Computed values

- InAlP (62.5% In)/Hg0.0625Zn0.9375Se0.875Te0.125 heterojunction on a (110) Ge substrate: HSE06 + spin-orbit coupling valence band offset Ev(first layer) − Ev(second layer) 0.040 eV, calculated bandgap of the first layer 2.075 eV, calculated bandgap of the second layer 1.867 eV
- In0.4375Al0.5Ga0.0625P/AlAsP (37.5% P) heterojunction on a (110) GaAs substrate: HSE06 + spin-orbit coupling valence band offset Ev(first layer) − Ev(second layer) -0.091 eV, calculated bandgap of the first layer 2.187 eV, calculated bandgap of the second layer 1.986 eV
- AlGaN (18.75% Al)/In0.0625Al0.1875Ga0.75N heterojunction on a (0001) Al0.1875Ga0.8125N substrate: HSE06 + spin-orbit coupling (remark: this method failed a lab check: barrier for holes) valence band offset Ev(first layer) − Ev(second layer) -0.0892 eV
- InAlP (31.25% In)/ZnSe heterojunction on a (110) GaAs substrate: HSE06 + spin-orbit coupling valence band offset Ev(first layer) − Ev(second layer) 0.203 eV, calculated bandgap of the first layer 2.172 eV, calculated bandgap of the second layer 2.318 eV